## BiY4Te7 [P-4m2]
r²SCAN+rVV10 results
magnetic moment: 0.00 μB/formula unit

## PtAl2Fe9 [P-3m1]
HISS results
remark: another spin order may be lower
magnetic moment: 26.67 μB/formula unit

## orthorhombic perovskite TiBaO3
DFT-r2SCAN results
magnetic moment: 0.00 μB/formula unit

## AuLa4O4I3 [Amm2]
r²SCAN+rVV10 results
magnetic moment: 0.00 μB/formula unit

## FrCl3 [R-3m]
r²SCAN+rVV10 results
magnetic moment: 0.00 μB/formula unit

## Ba2NiMoSe6 [Fm-3m]
DFT-PBE results
remark: another spin order may be lower
magnetic moment: 1.04 μB/formula unit

## CaBa2 [R-3m]
DFT-r2SCAN results
magnetic moment: 0.00 μB/formula unit

## BiMgBaI [P-3m1]
r²SCAN+rVV10 results
magnetic moment: 0.00 μB/formula unit

## Al5Pd4Co [P4/mmm]
DFT-r2SCAN results
magnetic moment: 0.91 μB/formula unit

## TiBe2Si [R-3m]
DFT-r2SCAN results
magnetic moment: 0.00 μB/formula unit

## Al2ZnTi [P4/mmm]
r²SCAN+rVV10 results
magnetic moment: 0.00 μB/formula unit

## Re2Ti2SrBa3O12 [P6_3/mmc]
DFT-r2SCAN results
magnetic moment: 0.00 μB/formula unit

## MgNiO2 [R-3m]
r²SCAN+U results
magnetic moment: 0.00 μB/formula unit

## NbTa2MnS6 [P-1]
DFT-r2SCAN results
remark: the magnetic order is undecided
magnetic moment: 0.00 μB/formula unit

## NbTaDy2O8 [P2]
DFT-HSE06 results
remark: another spin order may be lower
magnetic moment: 10.00 μB/formula unit

## Ti2NaCl9 [P6_3/m]
r²SCAN+U+rVV10 results
magnetic moment: 0.00 μB/formula unit

## TaFe2Ca2N5 [C2]
DFT-HSE06 results
magnetic moment: 0.00 μB/formula unit

## Ga2Co3Ir2Fe3 [P4mm]
DFT-PBE results
remark: another spin order may be lower
magnetic moment: 14.07 μB/formula unit

## Au3Pd5Co2Fe2 [Cm]
DFT-PBEsol results
remark: another spin order may be lower
magnetic moment: 11.46 μB/formula unit

## SbTeI [C2/m]
rev-vdW-DF2 results
magnetic moment: 0.00 μB/formula unit

## Fe2Cs6O5 [C2/m]
r²SCAN+rVV10 results
magnetic moment: 0.00 μB/formula unit

## RuLu2LiO6 [C2/m]
TASK results
remark: another spin order may be lower
magnetic moment: 3.0 μB/formula unit

## Bi4K4Cs [C2/m]
r²SCAN+rVV10 results
magnetic moment: 0.00 μB/formula unit

## RhLuPo [F-43m]
r²SCAN+rVV10 results
magnetic moment: 0.00 μB/formula unit

## PaCu2F8 [Fmm2]
r²SCAN+U results
magnetic moment: 1.00 μB/formula unit

## Sc4GeSe3 [I4/mmm]
DFT-r2SCAN results
magnetic moment: 0.00 μB/formula unit

## TaAl6Sr6LiO18 [R-3]
DFT-r2SCAN results
magnetic moment: 0.00 μB/formula unit

## ZnSrO2 [Pnma]
DFT-r2SCAN results
magnetic moment: 0.00 μB/formula unit

## PtFe [Fddd]
DFT-r2SCAN results
remark: another spin order may be lower
magnetic moment: 3.58 μB/formula unit

## Rh5Fe [P4/mmm]
DFT (LDA) results
remark: not the ground state
magnetic moment: 2.04 μB/formula unit

## Zn2Mg4Ca [Cmmm]
DFT-r2SCAN results
magnetic moment: 0.00 μB/formula unit

## CdI2-type TiTe2
optB88-vdW results
magnetic moment: 0.00 μB/formula unit